{"formula": "rhombohedral nickel selenide (Ni2Se3)", "sg": "R-3", "xc": "PBEsol", "volume [Å³/atom]": 17}
{"formula": "monoclinic intermetallic Sr3Au4Sn7", "sg": "C2/m", "xc": "r2SCAN", "nearest neighbours (Au–Sn) [Å]": 2.74, "nearest neighbours (Sr–Sn) [Å]": 3.39, "nearest neighbours (Sr–Au) [Å]": 3.41}